Simulation summary

Hf6VZn5 (space group Cmmm), (010) surface, 13.9 Å film; SevenNet-0 (machine-learned potential); surface energy σ: 1.52 J m⁻²
(102)-oriented Cu$_2$BeSnTe$_4$ surface (space group I$\bar{4}$2m); r2SCAN+rVV10; surface energy σ: 0.54 J m⁻²
(110)-oriented Cs$_2$TcBr$_6$ surface (space group Fm$\bar{3}$m), 7.4 Å film; optB88-vdW (remark: doubtful: it includes the strain energy of another functional's geometry); surface energy σ: 0.25 J m⁻²
Hf4Ir3Cu (space group Pm), (012) surface; r²SCAN; surface energy σ: 1.91 J m⁻²
(015)-oriented NbW$_9$ surface (space group P2/m); r²SCAN; surface energy σ: 3.44 J m⁻²
(111)-oriented Ta$_3$Be$_2$ surface (space group P4/mbm); r²SCAN; surface energy σ: 3.04 J m⁻²
YHfPt4Ga2 (space group P-6m2), (11-20) surface, 6.4 Å film; r²SCAN; surface energy σ: 1.63 J m⁻²
(11$\bar{2}$0)-oriented La$_3$Bi$_2$S surface (space group P$\bar{3}$m1), 6.7 Å film; r²SCAN; surface energy σ: 0.92 J m⁻²
(110)-oriented KGaH$_4$ surface (space group Pnma); r²SCAN; surface energy σ: 0.17 J m⁻²
Zn3TeSe2 (space group Imm2), (310) surface; r2SCAN+rVV10; surface energy σ: 0.64 J m⁻²
(0001)-oriented CsLa$_3$P$_2$Se$_2$ surface (space group R$\bar{3}$m); r²SCAN; surface energy σ: 0.39 J m⁻²
In2GaN3 (space group P-3m1), (10-10) surface, 5.5 Å film; r²SCAN; surface energy σ: 2.07 J m⁻²
Sc3Pd2Cu (space group P-3m1), (10-10) surface, 4.0 Å film; r2SCAN+SOC (remark: doubtful: it includes the strain energy of another functional's geometry); surface energy σ: 1.47 J m⁻²
(100)-oriented spinel MgV$_2$O$_4$ surface (space group Fd$\bar{3}$m); r²SCAN; surface energy σ: 1.48 J m⁻²
(100)-oriented K$_2$HgGeTe$_4$ surface (space group I$\bar{4}$2m); r2SCAN+rVV10; surface energy σ: 0.32 J m⁻²
(11$\bar{2}$2)-oriented Bi$_3$SeBr$_7$ surface (space group P3m1); r²SCAN (remark: perhaps lowered by a distortion); surface energy σ: 0.15 J m⁻²
(100)-oriented ordered Ga$_{0.2}$Al$_{0.8}$Sb surface (space group I$\bar{4}$m2), 8.7 Å film; PET-MAD-S 1.6 (machine-learned potential); surface energy σ: 0.64 J m⁻²
(10$\bar{1}$1)-oriented Co$_3$Ni$_4$B$_3$ surface (space group P6$_3$mc); GGA-PBEsol; surface energy σ: 2.85 J m⁻²
(101)-oriented Mn$_{11}$Sn$_8$ surface (space group Pnma); r²SCAN; surface energy σ: 0.90 J m⁻²
CaBe2Al2N4 (space group P4/m), (120) surface; r²SCAN; surface energy σ: 1.63 J m⁻²
(100)-oriented PdNi$_4$ surface (space group C2/m), 3.6 Å film; r²SCAN (remark: doubtful: it includes the strain energy of another functional's geometry); surface energy σ: 2.11 J m⁻²
LuNi4As2 (space group P42/mnm), (221) surface, no spin; r²SCAN; surface energy σ: 1.48 J m⁻²
(0001)-oriented CsY$_2$Si$_2$Te$_2$ surface (space group P$\bar{3}$m1); r²SCAN; surface energy σ: 0.39 J m⁻²
(021)-oriented TlBaAg$_2$Cu$_2$Se$_4$ surface (space group Cmm2); r²SCAN; surface energy σ: 0.39 J m⁻²